Simulation summary

cubic lanthanum ferrite [Pm3̄m] by DFT-PBEsol => volume of the unit cell (5 atoms) 55.19 Å³
cubic Ba₂FeSbO₆ [Fm3̄m] by DFT-r2SCAN => volume of the unit cell 533.2 Å³, number of formula units Z 4
Pt3AgCu4 [Pmm2] by SevenNet-l3i5 (machine-learned potential) => volume of the unit cell (8 atoms) 112.7 Å³
rhombohedral CaAl₂HfO₆ [R32] by DFT-PBEsol => volume of the unit cell (hexagonal axes, Z = 3) 295.1 Å³, volume per atom 9.835 Å³
tetragonal Hf₂Sn [I4/mcm] by DFT-r2SCAN => volume of the unit cell 265.0 Å³, number of atoms in the cell 12
Cd4Se3S [P-43m] by PBE+D3 => volume of the unit cell 219.7 Å³, number of formula units Z 1, volume per atom 27.47 Å³
monoclinic HfPt₃Se₈ [C2/m] by r2SCAN+D3(BJ) => volume of the unit cell 553.0 Å³, number of formula units Z 2
rhombohedral YIn₂AlO₆ [R3] by AM05 => volume of the unit cell (hexagonal axes) 361.0 Å³, number of atoms in the cell 30, volume per atom 12.03 Å³
tetragonal BeZn₂CdS₄ [P4̄2m] by SCAN => volume of the unit cell (Z = 1) 154.4 Å³, volume per atom 19.30 Å³
Zr2Ta5NbO12 [P1] by SevenNet-0 (machine-learned potential) => volume of the unit cell 286.0 Å³, number of formula units Z 1, volume per atom 14.30 Å³
HfNbGe2Si2 [C2] by MACE-MPA-0 (machine-learned potential) => volume of the unit cell 193.9 Å³, number of formula units Z 2
tetragonal V₂Re₃B₃ [I4cm] by DFT-r2SCAN => volume of the unit cell (32 atoms) 344.0 Å³, volume per atom 10.75 Å³
orthorhombic TaNi₂Pd [Pmmn] by PET-OMat-S (machine-learned potential) => volume of the unit cell 107.4 Å³, number of atoms in the cell 8, volume per atom 13.42 Å³
M'-yttrium tantalate by DFT-HSE06 => volume of the unit cell (12 atoms) 147.0 Å³, volume per atom 12.25 Å³
monoclinic Ti₄PAsSb₂ [P2/m] by PET-OMAD-S (machine-learned potential) => volume of the unit cell 146.2 Å³, number of formula units Z 1
monoclinic TbTa₂SbO₈ [C2] by DFT-r2SCAN => volume of the unit cell (24 atoms) 302.9 Å³
Co3RuPd2 [P21/m] by DFT-r2SCAN => volume of the unit cell 154.7 Å³, number of atoms in the cell 12, volume per atom 12.89 Å³
tetragonal Ni₃Bi [I4/mmm] by DFT-HSE06 (remark: doubtful: it relaxed to a cell whose proportions differ from the given one's by over 8%) => volume of the unit cell 107.2 Å³, number of atoms in the cell 8
monoclinic Sb₃O₄Cl [P2/c] by r2SCAN+rVV10 => volume of the unit cell 284.8 Å³, number of atoms in the cell 16
Sr2LaO3 [I4/mmm] by DFT-r2SCAN => volume of the unit cell 2672 Å³, number of atoms in the cell 156
tetragonal CsPbHgF₃ [P4mm] by DFT-r2SCAN => volume of the unit cell (Z = 2) 301.6 Å³
tetragonal Ti₅IrZn₂ [I4/mmm] by DFT-r2SCAN => volume of the unit cell (Z = 2) 248.0 Å³
CuAu-ordered GaAs₀.₅Sb₀.₅ [P4̄m2] by SCAN => volume of the unit cell (4 atoms) 102.2 Å³
monoclinic AgGa(SO₄)₂ [C2/m] by DFT-HSE06 => volume of the unit cell 315.8 Å³, number of atoms in the cell 24